{"formula": "ZrPbO4", "sg": "I-4m2", "xc": "DFT-PBEsol", "conventional cell volume [Å³]": 182.6, "number of formula units Z": 2}
{"formula": "cadmium germanium diphosphide chalcopyrite", "xc": "DFT-r2SCAN", "conventional cell volume [Å³]": 359.2, "number of atoms in the cell": 16, "volume per atom [Å³]": 22.45}